First-principles data

[PBE+D3(BJ)] MoPBr (R3m): volume of the unit cell (hexagonal axes) = 163.4 Å³, number of atoms in the cell = 9, volume per atom = 18.15 Å³
[GGA-PBE] Hg4Cd4Se4TeS3 (Imm2): conventional cell volume = 947.5 Å³, number of formula units Z = 2
[SevenNet-l3i5 (machine-learned potential)] Cl3Cs2Rb (I4/mmm): unit cell volume (12 atoms) = 510.2 Å³, volume per atom = 42.51 Å³
[WC] AgInS2 (I4/mcm): volume of the conventional unit cell = 323.4 Å³, number of formula units Z = 4
[PET-MAD-S 1.6 (machine-learned potential)] Mg6S5Se (P3m1): unit cell volume (12 atoms) = 279.4 Å³
[r2SCAN+rVV10] Bi4ThY3 (Cmmm): unit cell volume = 508.8 Å³, number of atoms in the cell = 16
[GGA-PBE] thortveitite-type Mn2P2O7 (C2/m): conventional cell volume (Z = 2) = 259.8 Å³
[r²SCAN] BaCd2P2 (P-3m1): conventional cell volume = 128.7 Å³, number of atoms in the cell = 5